According to HSE06, Ge5Sn (space group Cm) has a cell volume (Z = 2) of 299.0 Å³.
At the PBE level, epsilon-Mn4N shows a cell volume (Z = 1) of 53.00 Å³.
At the PET-OMAD-S (machine-learned potential) level, Mg2SSe (space group R3m) shows a cell volume (hexagonal axes) of 291.4 Å³ and a number of formula units Z of 3.
According to LDA, wurtzite TeZn has a cell volume of 106.7 Å³, a number of formula units Z of 2 and a volume per atom of 26.68 Å³.
According to PBEsol, InNSn2 (space group P63/mmc) has a cell volume (8 atoms) of 160.7 Å³ and a volume per atom of 20.09 Å³.
According to PBE, BaCuNdSe3 (space group Cmcm) has a cell volume of 660.7 Å³, a number of formula units Z of 4 and a volume per atom of 27.53 Å³.
At the r2SCAN level, luzonite-type In0.25Ga0.75As shows a cell volume of 193.1 Å³, a number of atoms in the cell of 8 and a volume per atom of 24.13 Å³.
At the r2SCAN level, Co2Mn3 (space group R-3m) shows a cell volume (hexagonal axes) of 184.9 Å³ and a number of atoms in the cell of 15.
At the LDA level, zinc-blende AlP (space group F-43m) shows a cell volume (8 atoms) of 160.7 Å³ and a volume per atom of 20.09 Å³.
At the PW91 level, CsCl-type AgMg shows a cell volume (Z = 1) of 36.93 Å³.
According to PBE, Au2K2N3PZr2 (space group Fmm2) has a cell volume of 1005 Å³ and a number of formula units Z of 4.
At the r2SCAN level, Co5GaSc12 (space group Immm) shows a cell volume of 686.2 Å³ and a number of formula units Z of 2.
At the r2SCAN level, fluorite-type CoH2 shows a cell volume (Z = 4) of 66.72 Å³.
According to r2SCAN, W2Ir7Tl (space group I4/mmm) has a cell volume (Z = 4) of 656.8 Å³ and a volume per atom of 16.42 Å³.
According to PET-OMAD-S (machine-learned potential), Ge3Hf3N8 (space group R-3m) has a cell volume (hexagonal axes) of 487.1 Å³, a number of atoms in the cell of 42 and a volume per atom of 11.60 Å³.
According to PBE+D4, AsAuCu2S3Se (space group Cm) has a cell volume (16 atoms) of 323.4 Å³.
According to r2SCAN+U, Mn2O7RbTi2 (space group Imm2) has a cell volume (24 atoms) of 314.9 Å³.
According to r2SCAN+rVV10, MnRhSe2 (space group Pmm2) has a cell volume (4 atoms) of 82.20 Å³.
According to LDA, CaF2-type NiSi2 has a cell volume (12 atoms) of 154.2 Å³.
At the TPSS level, Ag2CdSc3 (space group P4/mmm) shows a cell volume of 122.7 Å³ and a number of formula units Z of 1.
At the r2SCAN level, AsMoP3W (space group Cm) shows a cell volume (12 atoms) of 183.9 Å³.
According to r2SCAN, cubic perovskite BiFeO3 has a cell volume (5 atoms) of 57.76 Å³.
According to PBEsol, Ag3AuSn4 (space group Cmce) has a cell volume (Z = 4) of 719.1 Å³ and a volume per atom of 22.47 Å³.
At the PBE level, AsB3O6 (space group C2) shows a cell volume of 1476 Å³ and a number of atoms in the cell of 40.